Computed values

AlIn₃Sb₄ in C2/m, C2/m ordered phase, 46% dissimilar pairs by PET-MAD-S 1.6 (machine-learned potential) → energy relative to the C2/m ordering with 42% unlike pairs 8.943 meV/atom